DFT results

DFT (r2SCAN) predicts that PtDySi [#62] (remark: 4f moments left out) has a total spin moment per formula unit of 0.00 μB.

rSCAN gives NiCoW2 [#123] (remark: not the ground state) a total spin moment per formula unit of 1.9 μB.

DFT (r2SCAN) predicts that CaFe2PN4 [I-42m] has a total magnetic moment of 0.00 μB/formula unit.

hybrid DFT (HSE06) gives Ti8CdPb7O24 [#221] a total magnetic moment of 0.00 μB per formula unit.

DFT (r2SCAN) predicts that TmNb2Fe9 [R-3m] (remark: 4f moments left out) has a total spin moment of 18.21 μB/formula unit.

revTPSS gives Ru8ScSi7 [#221] a net magnetic moment per f.u. of 0.00 Bohr magnetons.

r2SCAN+U gives V4CaNa2O12 [#125] a magnetic moment of 0.00 μB/formula unit.

LDA+U predicts that Li3PrSb2 [P-3m1] (remark: other calculations of this phase find no net moment) has a total magnetic moment of 2.01 μB per formula unit.

DFT (r2SCAN) predicts that CuPd5Mn2 [#139] has a total spin moment of 9.24 μB/formula unit.

r2SCAN+rVV10 predicts that Mg4HgS5 [Cmc21] has a net magnetic moment of 0.00 μB/formula unit.

DFT (PBEsol) predicts that NiPdPtCo [#119] has a magnetic moment of 3.25 μB/formula unit.

DFT (PBEsol) predicts that MnCsI3 [#194] has a total magnetic moment of 0.00 μB per formula unit.

DFT (r2SCAN) gives IrNiMnNb [#47] a magnetic moment of 2.79 μB/formula unit.

r2SCAN+rVV10 gives ZrUNaSe4 [#74] a total spin moment of 2.99 μB/formula unit.

SOGGA11 gives Fe4NiIn2 [C2/m] (remark: another spin order may be lower) a total magnetic moment per formula unit of 9.0 μB.

optB86b-vdW gives ScAsTe [#62] a total magnetic moment of 0.00 μB/formula unit.